Computed values

At the r²SCAN level, tetragonal La2Ga2AlAs5 (#119) (on the lattice of In2Ga2AlAs5) (remark: doubtful: the gap is so narrow that the bands may be crossed or inverted) shows a calculated smallest direct gap of 0.409 eV.
At the r²SCAN level, tetragonal BaCa5 (#123) (remark: metallic, and in good metals electrons carry most of the heat) shows a bulk over shear modulus of 2.10, a longitudinal sound speed of 3.57 km/s, a transverse sound speed of 1.93 km/s, a mean sound speed of 2.15 km/s, a Debye temperature of 178 K and a minimum lattice thermal conductivity of 0.32 W/(m K).
At the r²SCAN + spin-orbit coupling level, electrons as charge carriers in monoclinic potassium aluminium tetrafluoride (KAlF4) (#11) shows a Seebeck coefficient at 600 K (doping 1e+18 per cm³) of -511 μV/K, a Seebeck coefficient at 600 K (doping 1e+19 per cm³) of -315 μV/K and a Seebeck coefficient at 600 K (doping 1e+20 per cm³) of -137 μV/K.
At the r²SCAN shifted to the HSE06 gap level, monoclinic CsRb2NpF6 (#12) shows a refractive index at long wavelengths of 1.46, an electronic permittivity of 2.14, a refractive index at 589 nm of 1.48, a birefringence at long wavelengths of 0.023, a birefringence at 589 nm of 0.043 and an onset of direct absorption at 1 per μm of 4.39 eV.
According to r²SCAN, tetragonal MgPd6Cu (#123) (remark: metallic, and in good metals electrons carry most of the heat) has a bulk over shear modulus of 3.68, a longitudinal sound speed of 4.60 km/s, a transverse sound speed of 2.05 km/s, a mean sound speed of 2.31 km/s, a Debye temperature of 282 K and a minimum lattice thermal conductivity of 0.81 W/(m K).
At the r²SCAN level, rhombohedral Ba4Pd3 (#166) shows a shear modulus of 11.1 GPa, a Young's modulus of 29.7 GPa, a Poisson ratio of 0.33, a density of 6.20 g/cm³, a hydrostatic bulk modulus of 29.4 GPa and a universal anisotropy index of 1.7.
At the GLLB-SC level, SrMoS4 (I41/amd) (+4.5% biaxial strain in the (001) plane) shows a hole mass (harmonic mean over directions) of 2.320 m_e.
At the r²SCAN + spin-orbit coupling level, Ni(SeO3)2 (P21/c) shows a r2SCAN gap with the coupling of 1.27 eV.